| Formula | Symmetry | Case | Theory | Result |
|---|---|---|---|---|
| K2ZnGeO4 | I-4 | on the lattice of K2CdGeO4 | r²SCAN+D3(BJ) | frequency of the lowest Γ-point optical mode (negative values denote imaginary frequencies) 83.74 cm-1; direction-averaged optical dielectric constant 2.937; static refractive index n(0) averaged over directions 1.714; linear birefringence (e-ray index minus o-ray index) -0.036 |
| CrB-type NiB | - | - | HSE06 | frequency of the lowest Γ-point optical mode (negative values denote imaginary frequencies) 201.0 cm-1 |